LAK predicts that Na2TlInBr4 in P2/m (-1.5% uniaxial strain along [100]) has a computed minimum direct band gap of 3.195 eV.
r²SCAN gives Sc3SnC in #221 a Sc-projected ⟨ωph⟩ of 220 1/cm, a Sn-projected ⟨ωph⟩ of 116 1/cm and a C-projected ⟨ωph⟩ of 501 1/cm.
r²SCAN predicts that a neutral Fe vacancy (VFe) in HoFeC2 in #38 (Fe-rich growth conditions) has an E_f (unrelaxed) of 1.66 eV and a net magnetic moment change without the 4f contribution of 1.6 μ_B.
r²SCAN predicts that Sn-119 Moessbauer spectrometry of SrAgGaSn2 in #119 has an isomeric shift of Sn referred to CaSnO3 or SnO2 of 1.94 mm/s, a quadrupole splitting (QS) at the Sn site of 0.97 mm/s, a Vzz at the Sn nucleus of -11.7 ×10²¹ V/m² and a η of the EFG at Sn of 0.08.
r²SCAN+U predicts that CrPaZrO6 in #163 has a hole effective mass in the ab plane of 5.2 mₑ and a hole effective mass along c of 2.3 mₑ.
r²SCAN predicts that Sc2AlIn3Se6 in #8 has a VRH Poisson's ratio of 0.234, a speed of sound (longitudinal, polycrystalline) of 2.745 km s⁻¹, a transverse sound velocity vt of the polycrystalline aggregate of 1.617 km s⁻¹ and a Debye temperature from elastic constants of 179.1 K.
r²SCAN predicts that MgZnRb2F6 in #225 has a cell volume per atom of 13.6 Å^3/atom.
r²SCAN+U+rVV10 predicts that Rb2MoI2Cl4 in #139 has a cell volume per atom of 32.4 Å^3/atom.
r²SCAN gives Sr6Rh2Au in P-31m a volume-specific absorption cross-section σ_abs/V of a small sphere in H₂O (400–700 nm) of 38 μm²/μm³ and a volume-specific absorption cross-section σ_abs/V of a small sphere in H₂O (700–1350 nm) of 8.2 μm²/μm³.
BLYP predicts that AlB2-type VB2 in P6/mmm has a magnetization M of 0.00 μB per atom.
HSE gives Bi incorporated on the Al site in a-Al–O (40 at.% Al and 60 at.% O) (remark: this method missed its lab check; a learned potential made the glass; often inside a band) a site-to-site standard deviation of the vertical transition level (+1 → +2) relative to the valence band maximum of 0.62 eV and a site-to-site standard deviation of the vertical transition level (0 → -1) relative to the valence band maximum of 0.14 eV.
r²SCAN shifted to the HSE06 gap predicts that CeMgPa2O8 in I-4m2 has a refractive index extrapolated to infinite wavelength of 2.23, an electronic dielectric constant of 4.97, an index of refraction at 589 nm of 2.31, a long-wavelength birefringence of 0.006, a birefringence at 589 nm of 0.004 and a V-number of 21.
r²SCAN predicts that BaZn2Al2 in #139 has a real permittivity ε′ at 633 nm of -2.3 and an imaginary part of the relative permittivity at 633 nm of 19.
r²SCAN+rVV10 gives ScCl3·6H2O in #14 a computed direct-gap volume deformation potential aV of -0.95 eV and a bulk modulus of 18.8 GPa.
r²SCAN with HSE06 band edges predicts that IrNi on amorphous ZrO2 (remark: a learned potential made the glass; doubtful) has a barrier height ΦBp of 3.254 eV.
r²SCAN+rVV10 gives Fm-3m HfN(100) on Fm-3m Co(111), fit 2 a work of separation W_sep of 3.58 J/m2, a minimum distance across the interface d_min of 2.63 angstrom and a work function of HfN minus that of Co of -2.68 eV.
r²SCAN predicts that a (001) slab of MnAsS in #31 (top layer As, then Mn) has a vacuum work function of 4.56 eV.
r²SCAN+rVV10 gives C14H8Cl2CuO4 in #14 a cell volume per atom of 10.6 Å^3/atom.
r²SCAN+rVV10 gives Ag8Cd4Si4Te7Se8S in #1 a G of 14 GPa and a Young's modulus E of 37 GPa.
r²SCAN gives CrFe4Co in #123 a volume-specific absorption cross-section σ_abs/V of a small sphere in H₂O (400–700 nm) of 9.9 μm²/μm³ and a volume-specific absorption cross-section σ_abs/V of a small sphere in H₂O (700–1350 nm) of 4.6 μm²/μm³.
GGA-PBEsol predicts that AgHg2InS4 in #8 has a computed bandgap of 0.00 eV.
r²SCAN+rVV10 predicts that CsNaTl2Br8 in I-4 has a cell volume per atom of 35.9 Å^3/atom.
r²SCAN gives Cs3FeSe4 in I4/mmm (remark: not the ground state; doubtful: the cell isn't fully relaxed) an E_f of -0.82 eV atom⁻¹.
HSE06+BSE predicts that LiLuS2 in #166 (-3% isotropic strain within the (0001) plane) (remark: doubtful) has an Eb^exc of the direct-exciton ground state of 0.443 eV, an E_opt (first bright exciton) of 3.486 eV and a real part of the complex refractive index at 589 nm with excitonic effects of 2.687.
r²SCAN gives ScZn2Sn2 in #63 a Vzz at the Sc nucleus of 0.08 ×10²¹ V/m², a η of the EFG at Sc of 0.22, a Sc quadrupolar coupling constant CQ (absolute value) of 0.425 MHz and a highest Sc NQR frequency of 0.091 MHz.
r²SCAN predicts that Dy5Tl3 in #193 has a real permittivity ε′ at 633 nm of 1.3 and an imaginary part of the relative permittivity at 633 nm of 19.
r²SCAN predicts that Ag8Te3Se in #1 has an electron occupation of the 4p subshell per selenium atom of 4.8 and an occupied Se 4p band center relative to the valence band maximum of -3.29 eV.
r²SCAN with spin–orbit coupling gives holes in the valence band of HfAl4C4 in #164 (remark: The undoped crystal's own electrons and holes change the coefficient by 10 μV/K or more up to 10²¹ per cm³ at 300 K, up to 10²¹ at 600 K and up to 10²¹ at 900 K, and the second set's often at heavier doping and lower temperature too. Those values, of which some even have their sign reversed, hang on the overlap, and on giving electrons and holes the same relaxation time. r2SCAN can close a real gap) a thermoelectric power (TEP) at 600 K with doping of 1e+18 per cubic centimetre of 0 μV K⁻¹, a thermoelectric power (TEP) at 600 K with doping of 1e+19 per cubic centimetre of 0 μV K⁻¹, a thermoelectric power (TEP) at 600 K with doping of 1e+20 per cubic centimetre of 1 μV K⁻¹ and a thermoelectric power (TEP) at 600 K with doping of 1e+21 per cubic centimetre of 9 μV K⁻¹.
r²SCAN with HSE06 band edges predicts that substitutional Mg on the Al site (MgAl) in CaAl2O4-II (Wyckoff position 4e at (0.3, 0.1, 0.89)) has a ZPL (e⁻ capture at q = 0) of 4.67 eV, a reorganization energy for electron capture by the q = 0 defect of 1.68 eV, an avg. phonon energy (e⁻ capture at q = 0) of 62 meV, a Huang–Rhys factor S (lower bound, electron capture, q = 0) of 27.0, a classical barrier for electron capture by multiphonon emission at a center of charge 0 of 1.33 eV and a luminescence band maximum for radiative capture of an electron by the defect with charge 0 of 2.99 eV.
r²SCAN predicts that WMo14Al in #123 has a Vzz at the W nucleus of -3.24 ×10²¹ V/m², a η of the EFG at W of 0.00, a Vzz at the Al nucleus of -0.06 ×10²¹ V/m², a η of the EFG at Al of 0.00, an Al quadrupolar coupling constant CQ (absolute value) of 0.230 MHz and a highest Al NQR frequency of 0.069 MHz.
GGA-PBEsol predicts that Zr3TiSi4 in #6 (remark: without LO-TO splitting) has a highest Γ-point phonon frequency of 418 1/cm.
r²SCAN gives W3Cr3B4 in #38 a first-neighbor distance r(B–B) of 1.82 angstrom, a closest Cr–B contact distance of 2.25 angstrom and a closest W–B contact distance of 2.31 angstrom.